DFT results

compound  space group  method  lowest optical phonon at the zone centre (negative if imaginary) [cm⁻¹]  mean linear thermal expansion coefficient at 300 K [10⁻⁶/K]  mean Grüneisen parameter at 300 K  heat capacity at constant pressure at 300 K [J/(mol K)]  entropy at 298.15 K [J/(mol K)]
Sr<sub>2</sub>Au  No. 225  r2SCAN  85.18  24.12  1.704  78.66  161.10